Simulation summary

Calculations on intermetallic SrPdAl9 [P6_3/mmc] with r²SCAN (remark: metallic, and in good metals electrons carry most of the heat) yield a ratio of bulk to shear moduli (K/G) of 2.18, a compressional wave velocity of 5.97 km s⁻¹, a transverse acoustic velocity of 3.19 km s⁻¹, a Debye-averaged speed of sound of 3.56 km s⁻¹, a characteristic Debye temperature Θ of 399 K and a lower limit of lattice thermal conductivity of 0.97 W/m·K. Calculations on PbTa4O11 [R32] with r²SCAN yield a ratio of bulk to shear moduli (K/G) of 4.22, a compressional wave velocity of 5.23 km s⁻¹, a transverse acoustic velocity of 2.22 km s⁻¹, a Debye-averaged speed of sound of 2.51 km s⁻¹, a characteristic Debye temperature Θ of 317 K and a lower limit of lattice thermal conductivity of 0.97 W/m·K. Calculations on HgCu2SiSe2S2 [Fmm2] with r²SCAN yield a ratio of bulk to shear moduli (K/G) of 2.64, a compressional wave velocity of 4.32 km s⁻¹, a transverse acoustic velocity of 2.17 km s⁻¹, a Debye-averaged speed of sound of 2.43 km s⁻¹, a characteristic Debye temperature Θ of 263 K and a lower limit of lattice thermal conductivity of 0.64 W/m·K. With r²SCAN, we obtain for the titanium chromium gallium carbide TiCr3Ga2C2 [P3m1] (remark: metallic, and in good metals electrons carry most of the heat) a ratio of bulk to shear moduli (K/G) of 1.39, a compressional wave velocity of 6.60 km s⁻¹, a transverse acoustic velocity of 4.00 km s⁻¹, a Debye-averaged speed of sound of 4.42 km s⁻¹, a characteristic Debye temperature Θ of 570 K and a lower limit of lattice thermal conductivity of 1.5 W/m·K. Calculations on GaY2SbO7 [Imma] with r²SCAN yield a ratio of bulk to shear moduli (K/G) of 1.84, a compressional wave velocity of 7.40 km s⁻¹, a transverse acoustic velocity of 4.16 km s⁻¹, a Debye-averaged speed of sound of 4.62 km s⁻¹, a characteristic Debye temperature Θ of 601 K and a lower limit of lattice thermal conductivity of 1.7 W/m·K. With r²SCAN+rVV10, we obtain for the cesium lanthanum copper selenide CsLa2CuSe4 [Cmcm] a ratio of bulk to shear moduli (K/G) of 1.98, a compressional wave velocity of 3.73 km s⁻¹, a transverse acoustic velocity of 2.05 km s⁻¹, a Debye-averaged speed of sound of 2.29 km s⁻¹, a characteristic Debye temperature Θ of 219 K and a lower limit of lattice thermal conductivity of 0.45 W/m·K. With r²SCAN, we obtain for Ba2TmCu3O7 [Pmmm] (remark: metallic, and in good metals electrons carry most of the heat) a ratio of bulk to shear moduli (K/G) of 1.93, a compressional wave velocity of 5.43 km s⁻¹, a transverse acoustic velocity of 3.01 km s⁻¹, a Debye-averaged speed of sound of 3.35 km s⁻¹, a characteristic Debye temperature Θ of 424 K and a lower limit of lattice thermal conductivity of 1.1 W/m·K. With r²SCAN+rVV10, we obtain for Ge3F8 [P2_1/c] a ratio of bulk to shear moduli (K/G) of 1.69, a compressional wave velocity of 3.62 km s⁻¹, a transverse acoustic velocity of 2.08 km s⁻¹, a Debye-averaged speed of sound of 2.31 km s⁻¹, a characteristic Debye temperature Θ of 292 K and a lower limit of lattice thermal conductivity of 0.78 W/m·K.